Crystal	Space group	Functional	Result
BaSrMgZnN	Pmmm	r2SCAN meta-GGA	conventional cell volume 388.2 Å³; number of formula units Z 3
PtIn₂	Fm-3m	HSE03+SOC	cell volume V (12 atoms) 262.7 Å³
Tl₂Ti₂O₇	P2₁/c	r2SCAN meta-GGA	unit cell volume 528.0 Å³; number of formula units Z 4
NaMn3Te4	R-3m	r2SCAN meta-GGA	unit cell volume (hexagonal axes) 621.1 Å³; number of formula units Z 3
Sc₂GaN₃	I4/mmm	PET-OMAD-S (machine-learned potential)	unit cell volume 127.9 Å³; number of formula units Z 2
ordered LiAl₀.₅In₀.₅Se₀.₅S₁.₅	P1	PET-OMat-S (machine-learned potential)	cell volume V (8 atoms) 180.3 Å³
Tl2SrO4	Pnma	r2SCAN meta-GGA	cell volume V (Z = 4) 406.6 Å³
Ta5NbS8	Pm	GGA-PBEsol	conventional cell volume (14 atoms) 261.3 Å³
ZrAuGa2	P4/mmm	TM	conventional cell volume 68.67 Å³; number of atoms in the cell 4
Ba₂AgP	R-3m	r2SCAN meta-GGA	conventional cell volume (hexagonal axes) 463.7 Å³; number of formula units Z 3
SrCa6Sn3N2	Cmmm	r2SCAN meta-GGA	cell volume 594.0 Å³; number of formula units Z 2
Sc₄InC₂Pb	P-6m2	r2SCAN meta-GGA	unit cell volume (8 atoms) 149.2 Å³
Co₄Fe₄PdPt₃Ni₄	C2/m	PET-OMat-S (machine-learned potential)	cell volume V 399.5 Å³; number of formula units Z 2
Pb3SnO4	Pm	SevenNet-l3i5+D3(BJ) (machine-learned potential)	conventional cell volume 151.0 Å³; number of formula units Z 1
SrHgCl₃	R3c	GGA-PBEsol	conventional cell volume (hexagonal axes) 905.8 Å³; number of atoms in the cell 30
Zr₃SiN	Cmcm	PET-OMat-S (machine-learned potential)	conventional cell volume (20 atoms) 331.8 Å³